Simulation summary

Fr₂MgFeC₆N₆ (space group Fm3̄m), 57Fe Mössbauer spectroscopy
functional: DFT (r2SCAN)
isomer shift (IS) at the Fe site relative to α-Fe: -0.18 mm/s
electric quadrupole splitting at the iron nucleus: 0.00 mm/s